Simulation summary

Hf6Rh8NiPt in I4/mmm
functional: AM05
remark: doubtful: it includes the strain energy of another functional's geometry
E_mix (ref. Hf₃Rh₄Ni and Hf₃Rh₄Pt, both P4/mmm): -15.14 meV atom⁻¹